HSE06 hybrid DFT predicts that ScIn2Ga2N5 [Cm, No. 8] has a conduction-band effective mass of 0.22 m0. DFT (PBEsol) predicts that Al2Ge2O7 [P43212] has a conduction-band effective mass of 0.33 m0.